compound  method  N(E) within ~0.2 eV of E_F [states/eV per atom]  ⟨v_F⟩ [10⁵ m/s]
rock-salt indium monotelluride  DFT (LDA)  0.441  10.51